Computed values

GGA-PBEsol predicts that Ga5BN4Sb2 (P3m1) has a conventional cell volume (Z = 1) of 179.6 Å³.
r²SCAN predicts that Sr3Ga3Ge2TaO14 (P321) has a unit cell volume of 312.3 Å³, a number of atoms in the cell of 23 and a volume per atom of 13.58 Å³.
r²SCAN+rVV10 predicts that Rb2HgTeS (P21/m) has a unit cell volume of 378.1 Å³ and a number of formula units Z of 2.
r²SCAN predicts that NaCaAlSi2O7 (P21) has a unit-cell volume (Z = 2) of 293.5 Å³.
r²SCAN predicts that Pb3Si13 (R3m) has a unit cell volume (hexagonal axes) of 1116 Å³ and a number of atoms in the cell of 48.
GGA-PBEsol predicts that W2MoCrN4 (P-3m1) (remark: doubtful) has a unit cell volume (Z = 1) of 75.89 Å³.
optB88-vdW gives chalcopyrite AgGaSe2 a unit cell volume of 409.4 Å³ and a number of formula units Z of 4.
GGA-PBE gives Ag (Im-3m) a volume of the unit cell of 36.03 Å³, a number of atoms in the cell of 2 and a volume per atom of 18.01 Å³.
r²SCAN gives Cd15Be8RuO24 (P1) a volume of the unit cell of 577.4 Å³, a number of formula units Z of 1 and a volume per atom of 12.03 Å³.
r²SCAN predicts that FrRhF6 (R-3) (remark: doubtful: two programs disagree under PBEsol) has a unit cell volume (hexagonal axes, 24 atoms) of 440.0 Å³.
r²SCANh gives CrB-type NbB a unit-cell volume (8 atoms) of 90.80 Å³ and a volume per atom of 11.35 Å³.
PET-MAD-S 1.6 (machine-learned potential) gives Mg2Pd3Sb (P-3m1) a conventional cell volume (Z = 1) of 99.73 Å³.